Ti4Mo3Pt (Pmmm) was studied in r²SCAN, where its Ti 3d contribution to N(E_F) in states per eV per Ti atom equals 0.85, its Mo 4d contribution to N(E_F) in states per eV per Mo atom equals 1.04 and its Pt 5d contribution to N(E_F) in states per eV per Pt atom equals 0.22.
K2HfBr2Cl4 (C2/m, monoclinic) was studied in r2SCAN+rVV10, where its average K Bader charge equals 0.88 e, its average Hf Bader charge equals 2.44 e, its average Br Bader charge equals -0.67 e and its average Cl Bader charge equals -0.71 e.
FrSc5S8 (C2/m) was studied in r²SCAN, where its V_zz at the Fr nucleus equals 20.5 ×10²¹ V/m² and its quadrupole asymmetry parameter for francium equals 0.57.
Within HSE, calcium hexafluoroplatinate(IV) (P-31c, trigonal) is found to have a calculated bandgap energy of 4.86 eV.
Within r²SCAN, Bi3SbTe6 (R3m, rhombohedral) is found to have an optical permittivity ε_opt of 26.39.
Within r2SCAN with hybrid band edges, the amorphous AlYO3/monolayer MoS2 interface (remark: a learned potential made the glass; this method failed its lab check) is found to have a conduction band discontinuity ΔE_c (positive if higher in AlYO3) of 3.082 eV and a valence band discontinuity ΔE_v (positive if higher in MoS2) of 1.247 eV.
CaYPd2 (P4/mmm) was studied in r²SCAN, where its number of 4d electrons per yttrium atom in filled states equals 2.0, its centroid of the occupied Y 4d PDOS (E_F = 0) equals -2.52 eV, its number of 4d electrons per palladium atom in filled states equals 9.5 and its centroid of the occupied Pd 4d PDOS (E_F = 0) equals -3.19 eV.
the ScAu/GaN (0001) interface was studied in r²SCAN, where its areal energy density of the interface equals 0.27 J m-2.
HfZrAsP (P63mc) was studied in r²SCAN, where its absolute value of eQV_zz/h at the zirconium nucleus equals 12.0 MHz, its highest nuclear quadrupole resonance frequency of zirconium equals 3.59 MHz, its V_zz at the As nucleus equals -0.61 ×10²¹ V/m², its quadrupole asymmetry parameter for arsenic equals 0.00, its absolute value of eQV_zz/h at the arsenic nucleus equals 4.58 MHz and its highest nuclear quadrupole resonance frequency of arsenic equals 2.29 MHz.
A (01-12) slab of niobium chromium carbide NbCr2C2 (P-3m1, trigonal) was studied in r²SCAN, where its surface energy equals 1.88 J m-2.
Within r2SCAN+rVV10, a (210) slab of magnesium zinc telluride Mg3ZnTe4 (P-43m, cubic) (terminated by half a layer of MgZn, with Te beneath) is found to have an occupied surface-state energy relative to the VBM of 0.96 eV and a tensile surface stress τ averaged over in-plane directions of 0.0 N/m.
Tellurium at the arsenic position paired with silicon at the gallium position in ZB gallium monoarsenide was studied in r²SCAN, where its (+2/0) defect level above the top of the valence band equals 0.91 eV.
Within r2SCAN+rVV10 shifted to the HSE06 gap, the rubidium silver thorium telluride Rb2Ag2ThTe4 (C2/m, monoclinic) is found to have a refractive index at 589 nm normal to the ab plane of 2.87, a n_a(589 nm) of 3.14 and a refractive index along the b axis at 589 nm of 3.17.
Pd6AuSb (P4/mmm) was studied in r²SCAN, where its imaginary part of the interband dielectric function at 0.5 eV equals 76, its imaginary part of the interband dielectric function at 0.75 eV equals 66, its imaginary part of the interband dielectric function at 1 eV equals 46, its imaginary part of the interband dielectric function at 1.25 eV equals 32, its imaginary part of the interband dielectric function at 1.5 eV equals 26 and its imaginary part of the interband dielectric function at 2 eV equals 18.
Within HSE, K2VCl3F (Immm, orthorhombic) (spins alternating (110) planes) is found to have a net magnetic moment μ of 0.00 μB per atom.
Within r²SCAN, the Ti-V-Ga compound TiV2Ga2 (P4/mbm, tetragonal) is found to have a V_zz at the Ti nucleus of 0.70 ×10²¹ V/m², a quadrupole asymmetry parameter for titanium of 0.00, an absolute value of eQV_zz/h at the titanium nucleus of 4.18 MHz, a highest nuclear quadrupole resonance frequency of titanium of 0.896 MHz, a V_zz at the V nucleus of -1.82 ×10²¹ V/m² and a quadrupole asymmetry parameter for vanadium of 0.32.
Within r2SCAN+rVV10, GeTeS (I-42d, tetragonal) is found to have a net magnetic moment μ of 0.00 μB per atom.
ZrIn3 (I4/mmm) was studied in r²SCAN, where its maximum phonon energy equals 24 meV.
Within r²SCAN, the Sr-In-Al compound SrIn2Al2 (I4/mmm, tetragonal) is found to have an imaginary part of the interband dielectric function at 3 eV of 20 and an imaginary part of the interband dielectric function at 5 eV of 4.0.
Within r2SCAN + SOC, conduction electrons in V2O3(SeO4)2 (C2/c, monoclinic) is found to have a thermoelectric power (TEP) at 900 K with doping of 1e+18 per cubic centimetre of -765 μV K⁻¹, a thermoelectric power (TEP) at 900 K with doping of 1e+19 per cubic centimetre of -567 μV K⁻¹, a thermoelectric power (TEP) at 900 K with doping of 1e+20 per cubic centimetre of -368 μV K⁻¹ and a thermoelectric power (TEP) at 900 K with doping of 1e+21 per cubic centimetre of -171 μV K⁻¹.
Within r²SCAN, LuNiSi3 (Cmmm) is found to have an unscreened free-electron (Drude) plasma energy of 4.40 eV, a minimum unscreened plasma energy over polarizations of 2.69 eV, a lowest plasmon excitation energy of 17.96 eV, a solar energy absorption of an opaque layer of 47 %, a visible light transmission (VLT) through a 10 nm film of 22 % and a width of the hyperbolic region of 0.00 eV.
the rubidium zinc manganese chloride RbZn2MnCl8 (P-1, triclinic) was studied in r2SCAN+U+rVV10, where its energy above the convex hull equals 56 meV per atom and its mass density equals 3.15 g/cm^3.
Within r2SCAN+rVV10, the barium cerium telluride Ba3CeTe7 (Imm2, orthorhombic) is found to have a bulk elastic modulus of 33 GPa.
Within GGA-PBEsol, the Cr-Co-Rh compound Cr6CoRh (P-4m2, tetragonal) is found to have a mean density of states in a window of roughly ±0.4 eV centred on E_F of 1.370 states/eV per atom, a spin polarization near the Fermi level of -2.60 % and a largest single-site spin moment (m_max) of 0.705 μ_B.